| formula | space group | case | theory | work function [eV] |
|---|---|---|---|---|
| Co3InN | Pm-3m, No. 221 | (100) surface, outermost layer Co2N, subsurface CoIn | DFT-r2SCAN | 4.33 |